Calculated properties

Task: estimate the r2SCAN result for orthorhombic hafnium zirconium copper germanide (Hf2ZrCu4Ge4) [Immm].
Answer: interband ε_2 averaged over 800–2500 nm 24

Task: estimate the r2SCAN result for NaCo3Se3 [P63/m].
Answer: magnetic moment 0.00 Bohr magnetons per atom